First-principles data

V4Ir5Zn [#123] | r2SCAN | net magnetic moment 0.00 μB/atom
MgIr6Ga5 [#65] | r2SCAN | absorption of a small sphere in water (400 to 700 nm) 14 μm²/μm³ | absorption of a small sphere in water (700 to 1350 nm) 6.0 μm²/μm³